Computed values

formula & symmetry & case & functional & remark & result \\
\hline
Zn$_2$AlO$_2$N & Cmc2$_1$ & V$_{Zn}$ center & DD-RSH-CAM & further charges may be stable & (4+/2+) level relative to the valence band maximum 0.66 eV; (4+/2+) level's depth below the conduction band minimum 3.75 eV; (2+/0) level relative to the valence band maximum 1.01 eV; (2+/0) level's depth below the conduction band minimum 3.40 eV; (0/−) level relative to the valence band maximum 1.57 eV; (0/−) level's depth below the conduction band minimum 2.83 eV \\
Lu$_2$WO$_6$ & P2$_1$2$_1$2$_1$ & V$_{W}$ center & hybrid DFT (HSE06) & - & (+/−) level relative to the valence band maximum 1.91 eV; (+/−) level's depth below the conduction band minimum 3.06 eV; (3−/4−) level relative to the valence band maximum 2.77 eV; (3−/4−) level's depth below the conduction band minimum 2.20 eV; (4−/6−) level relative to the valence band maximum 3.48 eV; (4−/6−) level's depth below the conduction band minimum 1.48 eV \\
ordered Mg$_{0.25}$Zn$_{0.75}$S & I$\bar{4}$2m & Li$_{Mg}$ center & DD-RSH-CAM & - & (+/−) level relative to the valence band maximum 0.91 eV; (+/−) level's depth below the conduction band minimum 3.50 eV \\
yttrium oxytungstate (Y$_2$WO$_6$) & P2$_1$2$_1$2$_1$ & W$_{i}$ center & hybrid DFT (HSE06) & further charges may be stable; From another starting structure this defect rearranged the whole cell, so a lower form exists, its energies are upper limits, and its levels may be wrong & (2+/+) level relative to the valence band maximum 3.40 eV; (2+/+) level's depth below the conduction band minimum 1.58 eV; (+/0) level relative to the valence band maximum 4.11 eV; (+/0) level's depth below the conduction band minimum 0.88 eV \\
wurtzite-derived Zn$_3$WN$_4$ & - & W$_{i}$ center & hybrid DFT (HSE06) & - & (3+/2+) level relative to the valence band maximum 1.69 eV; (3+/2+) level's depth below the conduction band minimum 2.16 eV; (2+/+) level relative to the valence band maximum 2.15 eV; (2+/+) level's depth below the conduction band minimum 1.69 eV; (+/0) level relative to the valence band maximum 2.71 eV; (+/0) level's depth below the conduction band minimum 1.13 eV \\
LBGO (LaGeBO$_5$) & P3$_1$ & H$_{i}$ center & hybrid DFT (HSE06) & further charges may be stable & (+/−) level relative to the valence band maximum 3.70 eV; (+/−) level's depth below the conduction band minimum 2.39 eV \\
La$_2$NBr$_2$F & Ibam & V$_{N}$ center & r²SCAN with HSE06 band edges & further charges may be stable & (3+/2+) level relative to the valence band maximum 1.43 eV; (3+/2+) level's depth below the conduction band minimum 2.33 eV; (2+/+) level relative to the valence band maximum 2.48 eV; (2+/+) level's depth below the conduction band minimum 1.28 eV \\
Rb$_2$Pt$_3$S$_4$ & Fmmm & H$_{i}$ center & hybrid DFT (HSE06) & - & (+/0) level relative to the valence band maximum 1.62 eV; (+/0) level's depth below the conduction band minimum 0.75 eV; (0/−) level relative to the valence band maximum 2.30 eV; (0/−) level's depth below the conduction band minimum 0.07 eV \\
alpha-tristrontium phosphate & - & V$_{Sr}$ center, 6c (0, 0, 0.21) & r²SCAN with HSE06 band edges & further charges may be stable & (−/2−) level relative to the valence band maximum 1.68 eV; (−/2−) level's depth below the conduction band minimum 5.75 eV \\
alpha-quartz germanium(IV) oxide & P3$_1$21 & (N$_{O}$ + Y$_{Ge}$) complex & hybrid DFT (HSE06) & N_O–Y_Ge can rearrange into a lower defect & (0/−) level relative to the valence band maximum 3.44 eV; (0/−) level's depth below the conduction band minimum 2.03 eV; (−/2−) level relative to the valence band maximum 3.63 eV; (−/2−) level's depth below the conduction band minimum 1.83 eV \\
Cu$_2$SiS$_3$ & Cmc2$_1$ & V$_{Cu}$ center & hybrid DFT (HSE06) & - & (0/−) level relative to the valence band maximum 0.12 eV; (0/−) level's depth below the conduction band minimum 2.34 eV \\
ordered Ga$_{0.875}$Al$_{0.125}$P & F$\bar{4}$3m & Ga$_{i}$ center & hybrid DFT (HSE06) & further charges may be stable & (+/0) level relative to the valence band maximum 2.23 eV; (+/0) level's depth below the conduction band minimum 0.04 eV \\
Sr$_2$Bi$_2$O$_7$ & Imma & V$_{Bi}$ center, 4d position, fractional coordinates 0.25, 0.25, 0.75 & hybrid DFT (HSE06) & - & (3+/2+) level relative to the valence band maximum 1.61 eV; (3+/2+) level's depth below the conduction band minimum 0.06 eV \\
CaF2 & Fm-3m & interstitial F & hybrid DFT (HSE06) & - & (+/0) level relative to the valence band maximum 0.65 eV; (+/0) level's depth below the conduction band minimum 8.80 eV; (0/−) level relative to the valence band maximum 1.93 eV; (0/−) level's depth below the conduction band minimum 7.52 eV \\
4H-carborundum & P6$_3$mc & Ru$_{C}$ center, 2a position with (x, y, z) = (0, 0, 0.19) & r²SCAN with HSE06 band edges & - & (3+/2+) level relative to the valence band maximum 0.09 eV; (3+/2+) level's depth below the conduction band minimum 3.05 eV; (2+/+) level relative to the valence band maximum 0.74 eV; (2+/+) level's depth below the conduction band minimum 2.40 eV; (+/0) level relative to the valence band maximum 0.85 eV; (+/0) level's depth below the conduction band minimum 2.30 eV \\
trirutile-type magnesium ditantalate & - & N$_{O}$ center, 4f position, fractional coordinates 0.31, 0.31, 0 & hybrid DFT (HSE06) & further charges may be stable & (0/−) level relative to the valence band maximum 1.36 eV; (0/−) level's depth below the conduction band minimum 3.04 eV \\
La$_3$ONS$_2$ & C2/m & V$_{S}$ center, 4i position, fractional coordinates 0.37, 0, 0.52 & r²SCAN with HSE06 band edges & further charges may be stable & (2+/+) level relative to the valence band maximum 1.73 eV; (2+/+) level's depth below the conduction band minimum 1.20 eV; (+/0) level relative to the valence band maximum 2.69 eV; (+/0) level's depth below the conduction band minimum 0.24 eV \\
kesterite-type Ag2ZnGeS4 & - & silver-site vacancy, Wyckoff 2c, x = 0, y = 0.5, z = 0.25 & r²SCAN with HSE06 band edges & - & (0/−) level relative to the valence band maximum 0.12 eV; (0/−) level's depth below the conduction band minimum 2.04 eV \\
YAl$_3$N$_4$ & Cm & V$_{N}$ center, 2a position with (x, y, z) = (0.57, 0, 0.27) & hybrid DFT (HSE06) & further charges may be stable & (0/−) level relative to the valence band maximum 3.23 eV; (0/−) level's depth below the conduction band minimum 0.51 eV \\
Nb$_2$O$_2$(SO$_4$)$_3$ & Pna2$_1$ & F$_{O}$ center, 4a position with (x, y, z) = (0.12, 0.65, 0.23) & hybrid DFT (HSE06) & further charges may be stable & (+/0) level relative to the valence band maximum 3.16 eV; (+/0) level's depth below the conduction band minimum 1.58 eV \\
Ba2TiS4 & Pnma & S vacancy, site 8d at 0.17 0.51 0.65 & r²SCAN+rVV10 with HSE06 band edges & further charges may be stable; From another starting structure this defect rearranged the whole cell, so a lower form exists, its energies are upper limits, and its levels may be wrong & (2+/+) level relative to the valence band maximum 0.73 eV; (2+/+) level's depth below the conduction band minimum 2.22 eV; (+/0) level relative to the valence band maximum 2.54 eV; (+/0) level's depth below the conduction band minimum 0.42 eV \\
Aurivillius-phase Bi$_2$W$_2$O$_9$ & Pbcn & V$_{O}$ center, Wyckoff position 8d at (0.25, 0.01, 0.41) & DD-RSH-CAM & further charges may be stable & (2+/0) level relative to the valence band maximum 3.23 eV; (2+/0) level's depth below the conduction band minimum 0.95 eV \\
BaTe$_4$O$_9$ & C2/c & Ba$_{i}$ center & hybrid DFT (HSE06) & further charges may be stable & (2+/0) level relative to the valence band maximum 2.93 eV; (2+/0) level's depth below the conduction band minimum 1.37 eV \\
amorphous In$_{0.4}$O$_{0.6}$ & - & Pt$_{In}$ center, averaged over sites & DFT (r2SCAN) & the same calculation in HSE06 failed its lab check; a learned potential made the glass & (+/0) level relative to the valence band maximum 1.97 eV; (0/−) level relative to the valence band maximum 1.48 eV; (+/−) level relative to the valence band maximum 1.72 eV \\
rutile (titanium(IV) oxide) & - & Mg$_{i}$ center & DD-RSH-CAM & further charges may be stable & (2+/+) level relative to the valence band maximum 3.32 eV; (2+/+) level's depth below the conduction band minimum 0.75 eV \\
Bi$_6$HfO$_8$(PO$_4$)$_2$ & C2 & Fe$_{Hf}$ center & hybrid DFT (HSE06) & - & (0/−) level relative to the valence band maximum 0.70 eV; (0/−) level's depth below the conduction band minimum 3.42 eV; (−/2−) level relative to the valence band maximum 2.99 eV; (−/2−) level's depth below the conduction band minimum 1.12 eV \\
hexagonal diyttrium dioxide sulfide & P$\bar{3}$m1 & V$_{O}$ center & DD-RSH-CAM & - & (2+/+) level relative to the valence band maximum 2.51 eV; (2+/+) level's depth below the conduction band minimum 2.37 eV; (+/0) level relative to the valence band maximum 3.33 eV; (+/0) level's depth below the conduction band minimum 1.56 eV; (0/−) level relative to the valence band maximum 4.44 eV; (0/−) level's depth below the conduction band minimum 0.44 eV \\
InSbS$_3$ & Pnma & Te$_{Sb}$ center & r²SCAN+rVV10 with HSE06 band edges & - & (+/0) level relative to the valence band maximum 1.42 eV; (+/0) level's depth below the conduction band minimum 0.71 eV; (0/−) level relative to the valence band maximum 1.45 eV; (0/−) level's depth below the conduction band minimum 0.68 eV \\
Cd4BeSe5 & I-4 & Be vacancy & hybrid DFT (HSE06) & further charges may be stable & (2+/0) level relative to the valence band maximum 0.43 eV; (2+/0) level's depth below the conduction band minimum 1.55 eV; (0/2−) level relative to the valence band maximum 0.81 eV; (0/2−) level's depth below the conduction band minimum 1.17 eV \\
antiperovskite Ca$_3$BiN & - & Bi$_{i}$ center & r²SCAN with HSE06 band edges & - & (0/−) level relative to the valence band maximum 0.20 eV; (0/−) level's depth below the conduction band minimum 0.85 eV \\
defect chalcopyrite zinc aluminum selenide & - & Si$_{Al}$ center, 2c (0, 0.5, 0.25) & DD-RSH-CAM & - & (+/−) level relative to the valence band maximum 3.15 eV; (+/−) level's depth below the conduction band minimum 0.76 eV \\
scandium(III) selenite (Sc$_2$(SeO$_3$)$_3$) & P6$_3$/m & C$_{O}$ center, 12i position, fractional coordinates 0.17, 0.75, 0.58 & hybrid DFT (HSE06) & further charges may be stable & (4+/2+) level relative to the valence band maximum 1.49 eV; (4+/2+) level's depth below the conduction band minimum 4.23 eV; (2+/+) level relative to the valence band maximum 2.19 eV; (2+/+) level's depth below the conduction band minimum 3.52 eV; (+/0) level relative to the valence band maximum 2.93 eV; (+/0) level's depth below the conduction band minimum 2.78 eV \\